1. AuAg4Zn4 (I4/mmm): MACE-MPA-0 (machine-learned potential) (remark: doubtful: it relaxed to a cell whose proportions differ from the given one's by over 8%) cell volume V (18 atoms) 295.0 Å³
2. Sn7C3Ge4 (R3m): vdW-DF-C09 cell volume V (hexagonal axes) 989.8 Å³, number of atoms in the cell 42
3. cuprite (cuprous oxide): optB88-vdW cell volume V (Z = 2) 79.31 Å³, volume per atom 13.22 Å³
4. lithium nitrate (LiNO3) (R-3c): GGA-PBE cell volume V (hexagonal axes) 300.8 Å³, number of atoms in the cell 30
5. TiMoTe4 (P-6m2): rVV10 cell volume V (6 atoms) 164.6 Å³
6. LaOS (Cmce): r2SCAN+rVV10 cell volume V 463.9 Å³, number of formula units Z 8
7. MgLa3O (Pm-3m): SevenNet-l3i5 (machine-learned potential) cell volume V (Z = 1) 133.9 Å³, volume per atom 26.79 Å³
8. Sr2SnTiO6 (Pmm2): LDA cell volume V 122.4 Å³, number of formula units Z 1